First-principles data

* MnThTe3 (space group Cmcm): r2SCAN+rVV10 Mn spin moment magnitude (with SOC) 4.35 μ_B
* Tl8NpS6 (space group R-3): r2SCAN+rVV10 E_hull 31 meV/atom, E_coh per atom 3.53 eV/atom, theoretical density 7.88 g/cm^3, formation energy E_f calculated with spin–orbit coupling (SOC) -0.647 eV/atom
* Ag2InGaS4 (space group #82), Si(Ga), in the growth that favours it most: r2SCAN with HSE06 band edges E_form at the VBM (q = +1) -0.67 eV, E_form at the VBM (q = 0) 1.13 eV
* orthorhombic MgGeN2 (space group Pna21): DFT-r2SCAN volume 11.7 Å^3/atom
* Cs3B6H12Se4Br (space group #186), F(Se), site 6c at 0.23 0.77 0.6: r2SCAN with HSE06 band edges zero-phonon line for electron capture in charge state 0 3.16 eV, relaxation energy for electron capture in charge state 0 1.12 eV, ⟨ħω⟩ (e⁻ capture, initial q = 0) 89 meV, classical nonradiative multiphonon (NMP) barrier for electron capture in charge state 0 0.93 eV, vertical emission energy for radiative electron capture by the 0 state 2.04 eV, PL FWHM (300 K, electron capture, initial charge 0) 0.77 eV
* Sr2SmCu2GaO7 (space group Ima2): r2SCAN+U strontium electric field gradient (Vzz) -3.25 ×10²¹ V/m², (Vxx − Vyy)/Vzz at the Sr site 0.68, Sr quadrupolar coupling magnitude 24.0 MHz, max. NQR freq. (Sr) 3.84 MHz, copper electric field gradient (Vzz) -10.6 ×10²¹ V/m², (Vxx − Vyy)/Vzz at the Cu site 0.04
* Rb2LiSbCl6 (space group #225): r2SCAN+rVV10 average QTAIM atomic volume of Rb 29.1 Å³, average QTAIM atomic volume of Li 3.5 Å³, average QTAIM atomic volume of Sb 17.6 Å³, average QTAIM atomic volume of Cl 32.1 Å³
* Au2TiAl (space group #225): DFT-r2SCAN Au 5d partial density of states at the Fermi level per eV per Au atom 0.080, Ti 3d partial density of states at the Fermi level per eV per Ti atom 1.19, Al 3p partial density of states at the Fermi level per eV per Al atom 0.22
* Ni3As2O8 (space group P-1): DFT-PBEsol lowest ω_opt(Γ) (< 0 if imaginary) 106.1 cm⁻¹
* MnNbOF5·4H2O (space group #4): r2SCAN+U+rVV10 occupation n_3d per Mn atom 5.1, manganese 3d band centre (filled states only, valence band top at zero) -1.76 eV, occupation n_4d per Nb atom 2.3, niobium 4d band centre (filled states only, valence band top at zero) -5.75 eV, occupation n_2p per O atom 5.0, oxygen 2p band centre (filled states only, valence band top at zero) -4.75 eV
* SrBi2Se6 (space group P-31m): DFT-r2SCAN enthalpy of formation -0.48 eV/atom
* Zr5GaSn3 (space group #193): DFT-r2SCAN u_rms,∥c(Zr, 298 K) 0.072 Å, rms vibrational amplitude of zirconium in a direction perpendicular to c at 298 K 0.072 Å, u_rms,∥c(Ga, 298 K) 0.081 Å, rms vibrational amplitude of gallium in a direction perpendicular to c at 298 K 0.074 Å, u_rms,∥c(Sn, 298 K) 0.080 Å, rms vibrational amplitude of tin in a direction perpendicular to c at 298 K 0.070 Å
* Ce3Pr4PmN8 (space group R-3m): DFT-r2SCAN net moment μ_net not counting the 4f electrons of Pr and Pm 0.00 μB per formula unit
* Mg2AsN3 (space group #36): r2SCAN, for one domain at 0 K magnitude of the longitudinal piezoelectric coefficient d33 along c 15.5 pC/N
* film of zirconium dodecaboride (110) (Fm-3m) on lanthanum zirconate (110) (Fd-3m): r2SCAN+rVV10 minimum atom–atom distance between film and substrate 1.37 Å, dipole potential step across the interface 1.21 eV
* YSc2B6 (space group P6/mmm): DFT-r2SCAN ε2^inter(3 eV) 10, ε2^inter(5 eV) 7.6